Computed values

crystal; space group; functional; result
potassium hexafluorostannate (K2SnF6); P-3m1; TPSS; "conventional cell volume 151.5 Å³; number of formula units Z 1"
barium monoferrite (BaFe2O4); Ama2; PBE; unit-cell volume (Z = 4) 455.3 Å³
LiZnAsO4; I-4; MS-PBEl; "conventional cell volume 188.0 Å³; number of formula units Z 2; volume per atom 13.43 Å³"
SnSiO4; C222_1; SevenNet-0 (machine-learned potential); "volume of the conventional unit cell 427.1 Å³; number of atoms in the cell 24"